{"formula": "NaLa(SO4)2·H2O", "sg": "P3121, trigonal", "xc": "r2SCAN shifted to the HSE06 gap", "static refractive index n(0)": 1.57, "electronic contribution to the dielectric constant": 2.47, "real part of the complex refractive index at 589 nm": 1.58, "long-wavelength refractive-index anisotropy": 0.026, "birefringence at 589 nm": 0.027, "reciprocal dispersive power": 84, "lab value": "refractive index 1.586 (single crystal, at 589 nm, along c)"}
{"formula": "Co6OF11", "sg": "Amm2, orthorhombic", "xc": "r2SCAN+U shifted to the HSE06 gap", "static refractive index n(0)": 1.68, "electronic contribution to the dielectric constant": 2.83, "real part of the complex refractive index at 589 nm": 1.75, "long-wavelength refractive-index anisotropy": 0.248, "birefringence at 589 nm": 0.364, "absorption threshold for vertical transitions at α = 1 μm⁻¹ [eV]": 2.59}